Calculations on 1T-TiSe2 with DFT (PBEsol) yield a magnetic moment per formula unit of 0.00 μB.